First-principles data

## Heusler Co<sub>2</sub>MnTi (Fm-3m), dilute Cu impurity
r2SCAN results
enthalpy of solution of Cu: 0.30 eV
enthalpy of solution of Cu at saturation: 0.42 eV
ΔV per Cu atom: 4.7 Å³
change in heat of solution ΔH<sub>sol</sub> on going from the elemental reference to saturation: 0.12 eV